At the G₀W₀@r2SCAN+U level, LiNi3O4 (No. 12) (start: r²SCAN+U) shows a CBM exchange splitting (G0W0, r²SCAN+U starting point) of 1.45 eV and a spin splitting ΔE_VBM (G₀W₀/r²SCAN+U) of 0.47 eV.